Formula	Symmetry	Case	Method	AMSET-predicted Seebeck coefficient α at nh = 10¹⁹ cm⁻³ and T = 600 K [uV/K]	AMSET-calculated p-type power factor maximized over carrier concentration at 600 K [μW/(cm K²)]	Doping-optimised p-type AMSET power factor along the most favourable axis at 600 K [μW/(cm K²)]	AMSET p-type PF_best/PF_worst at 600 K and the optimal doping for the best axis	Peak p-type ZT at 600 K with an assumed lattice thermal conductivity
MgZn3Sb4	Pc	temperature: 600, bands: hse06, carriers: holes, doping: 19	AMSET without the carriers' screening of phonons (r²SCAN's bands fitted to HSE06's, with spin-orbit coupling)	292	25.8	33.2	1.8	0.79
Zn2AuGaTe4	I-42m	temperature: 600, bands: hse06, carriers: holes, doping: 19	AMSET without the carriers' screening of phonons (r²SCAN's bands fitted to HSE06's, with spin-orbit coupling)	354	19.1	19.7	1.1	0.72